## Ni12AlSi3 in P4/mmm
PET-OMat-S (machine-learned potential) results
conventional cell volume: 173.4 Å³
number of atoms in the cell: 16

## B2 ScRu
DFT-PBEsol results
conventional cell volume (Z = 1): 31.84 Å³

## VTaC2 in R-3m
DFT-PBEsol results
conventional cell volume (hexagonal axes): 119.5 Å³
number of formula units Z: 3

## Mn2Te3O9 in P63/m
PBE+U results
conventional cell volume: 475.2 Å³
number of formula units Z: 2

## Cs2CaS2O8 in R-3m
MACE-MPA-0 (machine-learned potential) results
conventional cell volume (hexagonal axes): 646.4 Å³
number of atoms in the cell: 39

## BaCaH2(NH2)2 in Pm
DFT-r2SCAN results
conventional cell volume (10 atoms): 110.7 Å³

## OsSe2 in Pa-3
DFT-PBE results
conventional cell volume (Z = 4): 217.1 Å³

## CoIrAl5 in Cm
DFT-PBE results
conventional cell volume (Z = 2): 200.7 Å³
volume per atom: 14.34 Å³

## SnPb3Se4 in Pm-3m
MACE-MPA-0 (machine-learned potential) results
conventional cell volume (Z = 1): 236.8 Å³

## LaPtSi in I41md
DFT-r2SCAN results
conventional cell volume (Z = 4): 266.6 Å³

## zinc-blende AlAs in F-43m
r2SCAN+D4 results
conventional cell volume: 181.3 Å³
number of atoms in the cell: 8

## ZnCN2 in I-42d
DFT-r2SCAN results
conventional cell volume (Z = 8): 417.7 Å³
volume per atom: 13.05 Å³